Calculated properties

r²SCAN+rVV10 predicts that Bi₂RuO₅(O₂) [P1̄, no. 2] has a M_tot of 1.0 μB per formula unit.

DFT (r2SCAN) gives Zr3Nb2Ge3B [P-1] a M_tot of 0.00 μB per formula unit.

DFT-PBE gives CsAlSeI2 [Immm] a M_tot of 0.00 μB per formula unit.

hybrid DFT (HSE06) gives Ca₇AuV₈O₁₆ [C2/m, no. 12] a M_tot of 0.00 μB per formula unit.

r²SCAN+rVV10 gives Rb₅Pd₂Cl₉ [P2/m, no. 10] a M_tot of 0.00 μB per formula unit.

r²SCAN+rVV10 predicts that KNiUTe3 [Cmcm] has a M_tot of 0.00 μB per formula unit.

DFT (r2SCAN) gives Sc₄TeS₅ [C2/m, no. 12] a M_tot of 0.00 μB per formula unit.

PBE+U predicts that EuIr4Rh4Co4 [I4/mmm] (remark: another spin order may be lower) has a M_tot of 3.47 μB per formula unit.

HSE06+SOC predicts that NdSCl [P4/nmm, no. 129] (remark: another spin order may be lower) has a M_tot of 2.94 μB per formula unit.

DFT (r2SCAN) gives Sc2Mg3Ag3 [P4/mmm] a M_tot of 0.00 μB per formula unit.

r²SCAN+rVV10 gives Na2TcI6 [R-3] a M_tot of 0.00 μB per formula unit.

r²SCAN+U gives FeIn₃O₆ [Ia3̄, no. 206] a M_tot of 0.00 μB per formula unit.

DFT (r2SCAN) predicts that α-cadmium orthotellurate has a M_tot of 0.00 μB per formula unit.

rVV10 gives NiO2 [P42/mnm] a M_tot of 0.52 μB per formula unit.

LAK gives Cu2ZnO4 [Fd-3m] a M_tot of 4.00 μB per formula unit.

DFT (r2SCAN) gives LiPd [P6̄m2, no. 187] a M_tot of 0.00 μB per formula unit.